Calculated properties

According to r2SCAN with HSE06 band edges, substitutional oxygen on the nitrogen site in Li5La5Si4N12 (P-4b2) (site multiplicity 8, Wyckoff letter i, coordinates 0.03, 0.33, 0.81) (remark: further charges may be stable) has a (+/0) level relative to the valence band maximum of 3.48 eV and a (+/0) level's depth below the conduction band minimum of 0.06 eV. According to r²SCAN, Y2MgIn2 (P4/mbm) has an interband part of Im ε(ω) at a photon energy of 0.5 eV of 44, an interband part of Im ε(ω) at a photon energy of 0.75 eV of 44, an interband part of Im ε(ω) at a photon energy of 1 eV of 26, an interband part of Im ε(ω) at a photon energy of 1.25 eV of 20, an interband part of Im ε(ω) at a photon energy of 1.5 eV of 16 and an interband part of Im ε(ω) at a photon energy of 2 eV of 13. According to PBEsol + spin-orbit coupling, SrSnP (P4/nmm) has an electrical resistivity along the a axis at 300 K of 26 μΩ-cm and a c-axis resistivity at 300 K of 120 μΩ-cm. According to r²SCAN, Y4N2S3 (C2/m) has a mean Bader basin volume V_Bader of Y of 14.6 Å^3, a mean Bader basin volume V_Bader of N of 19.4 Å^3 and a mean Bader basin volume V_Bader of S of 31.3 Å^3. At the r²SCAN level, FePd6Pt2 (P42/mnm) shows an electric field gradient V_zz at Fe of 1.47 ×10²¹ V/m² and a η of the EFG at Fe of 0.12. At the HSE06 level, In3AlAs4 (P3m1) (remark: without LO-TO splitting) shows a highest optical phonon frequency at Γ of 356 cm⁻¹. According to r2SCAN+rVV10, Sr3AsN (Pnma) has a density-of-states mass of conduction electrons of 0.55 m₀, a N_c at 300 K of 1e+19 cm^-3, a spacing of the two lowest CBs of 0.08 eV, a hole mass of 0.92 m₀, a m*_DOS,h of 1.5 m₀ and an effective density of states in the valence band at 300 K of 4.5e+19 cm^-3. At the r²SCAN level, SrYCuSe3 (Pnma) shows an average net Bader charge per Sr atom of 1.54 e, an average net Bader charge per Y atom of 1.95 e, an average net Bader charge per Cu atom of 0.28 e and an average net Bader charge per Se atom of -1.26 e. At the r²SCAN level, CaMnF6 (C2/m) (remark: doubtful) shows a conduction-band effective mass of 2.82 m₀. At the vdW-DF2 level, TaNbCo2 (P21/m) shows an electronic density of states near the Fermi level (within about 0.2 eV) of 0.655 states/eV per atom. According to r²SCAN, CaSiO3 (calcium metasilicate) (Imma) has a ρ_calc of 4.24 g/cc, an energy relative to the most stable decomposition products of 194 meV atom⁻¹ and a cohesive energy (E_coh) of 6.14 eV/atom. Experiment gives CaSiO3 (wollastonite (triclinic), P-1) a density of 2.92 g/cm³ (293 K). At the r²SCAN level, Ba3P4O13 (barium tetraphosphate) (P1) shows an average net Bader charge per Ba atom of 1.71 e, an average net Bader charge per P atom of 3.86 e and an average net Bader charge per O atom of -1.58 e. At the r2SCAN+U level, TmCuB5O10 (Ibam) shows a 5d-projected electron count per Tm site in the occupied bands of 1.1, a centre of gravity of the occupied Tm 5d states with respect to the top of the valence band of -3.81 eV, a 3d-projected electron count per Cu site in the occupied bands of 9.2, a centre of gravity of the occupied Cu 3d states with respect to the top of the valence band of -3.00 eV, a 2p-projected electron count per B site in the occupied bands of 1.1 and a centre of gravity of the occupied B 2p states with respect to the top of the valence band of -5.57 eV. At the r²SCAN level, the (10-10) DyCuGe surface (P63mc) (terminated by CuGe over 2 Dy) shows a surface energy γ of 1.83 J/m^2. At the r²SCAN level, AgCo3Pd2Se8 (R3m) shows an orbital-resolved DOS at E_F for Ag 4d (eV⁻¹ per Ag atom) of 0.15, an orbital-resolved DOS at E_F for Co 3d (eV⁻¹ per Co atom) of 0.50, an orbital-resolved DOS at E_F for Pd 4d (eV⁻¹ per Pd atom) of 0.46 and an orbital-resolved DOS at E_F for Se 4p (eV⁻¹ per Se atom) of 0.45. According to r²SCAN, Ho3GaO6 (Cmc21) has an electron–LO-phonon coupling constant α_e of 1.78, an electron-polaron binding energy E_b of 121 meV, a polaron-renormalized electron effective mass of 0.62 m₀, a hole Fröhlich parameter α_h of 4.58, an E_b (hole polaron) of 325 meV and a mean energy of the longitudinal polar phonons of 66 meV.